Simulation summary

At the r²SCAN level, tetragonal ZrGa2Ge [I4/mmm, no. 139] shows an energy above hull of 94 meV/atom, a cohesive energy of 4.22 eV/atom, a states at Fermi level of 0.53 per eV per atom, an unenhanced Sommerfeld coefficient of 5.00 mJ/(mol K²) and a density of 7.26 g/cm³.
At the GGA-PBEsol level, cubic CaMg2La [Fm-3m, no. 225] shows a lowest optical phonon at the zone centre (negative if imaginary) of 140.2 cm⁻¹, a mean linear thermal expansion coefficient at 300 K of 15.44 10⁻⁶/K, a mean Grüneisen parameter at 300 K of 1.096, a heat capacity at constant pressure at 300 K of 99.96 J/(mol K) and an entropy at 298.15 K of 155.52 J/(mol K).
At the r²SCAN level, Y2AuAl2 [C2/m] shows an energy above hull of 24 meV/atom, a cohesive energy of 4.48 eV/atom, a states at Fermi level of 0.51 per eV per atom, an unenhanced Sommerfeld coefficient of 6.00 mJ/(mol K²), a density of 6.29 g/cm³ and a formation energy with spin-orbit coupling of -0.728 eV/atom.
At the r²SCAN level, tetragonal ScV2O4 [I41/amd, no. 141] shows an energy above hull of 34 meV/atom, a cohesive energy of 6.48 eV/atom, a states at Fermi level of 0.15 per eV per atom, an unenhanced Sommerfeld coefficient of 2.45 mJ/(mol K²) and a density of 4.45 g/cm³.
According to r2SCAN+U, trigonal LiSrNiF6 [P-31c, no. 163] has an isochoric heat capacity (50 K) of 39.6 J/(mol K), an isochoric heat capacity (100 K) of 93.6 J/(mol K), an isochoric heat capacity (200 K) of 162.0 J/(mol K), an isochoric heat capacity (298 K) of 190.8 J/(mol K), an isochoric heat capacity (600 K) of 215.1 J/(mol K) and an isochoric heat capacity (1000 K) of 220.5 J/(mol K).
At the r²SCAN level, tetragonal YSc2Cu2 [P4/mbm, no. 127] shows an energy above hull of 103 meV/atom, a cohesive energy of 4.11 eV/atom, a states at Fermi level of 1.39 per eV per atom, an unenhanced Sommerfeld coefficient of 16.35 mJ/(mol K²) and a density of 5.00 g/cm³.
At the GGA-PBEsol level, cubic TiPdSi [F-43m, no. 216] shows a lowest optical phonon at the zone centre (negative if imaginary) of 265.4 cm⁻¹, a mean linear thermal expansion coefficient at 300 K of 7.101 10⁻⁶/K, a mean Grüneisen parameter at 300 K of 1.510, a heat capacity at constant pressure at 300 K of 67.41 J/(mol K) and an entropy at 298.15 K of 75.84 J/(mol K).
At the r2SCAN+DMFT at 600 K with a fixed double counting level, rhombohedral Fe6PdCuAl8 [R3m, no. 160] shows a magnetic ions' share of the states at the poorer edge of the gap by DMFT, taken as 0 if there is no gap or a wide band sets it of 0.00 % and an electronic heat capacity coefficient by DMFT of 42 mJ/(mol K²).
At the r2SCAN, harmonic level, NaCl-type calcium selenide (CaSe) shows a ratio of the lowest phonon gap's upper edge to its lower (1 if there is no gap) by r2SCAN of 1, a zero-point energy by r2SCAN of 28.2 meV per atom and a vibrational entropy at 298 K by r2SCAN of 69.6 J/(mol K). Experiment gives it a standard entropy of 67 J/(mol K) (B1, 298.15 K).
According to PBEsol+DMFT, orthorhombic FeSnPb [Ima2, no. 46] has an electronic heat capacity coefficient γ of 66.18 mJ/(mol K²).
According to PBEsol+DMFT at 600 K with a fixed double counting, tetragonal Ti10OsSb5 [I422, no. 97] has a magnetic ions' share of the states at the poorer edge of the gap by DMFT, taken as 0 if there is no gap or a wide band sets it of 0.00 % and an electronic heat capacity coefficient by DMFT of 31.4 mJ/(mol K²).
At the r²SCAN level, cubic Ca3Pd4Sn4 [I-43m, no. 217] shows an energy above hull of 113 meV/atom, a cohesive energy of 3.91 eV/atom, a states at Fermi level of 0.51 per eV per atom, an unenhanced Sommerfeld coefficient of 13.2 mJ/(mol K²), a density of 6.37 g/cm³ and a formation energy with spin-orbit coupling of -0.665 eV/atom.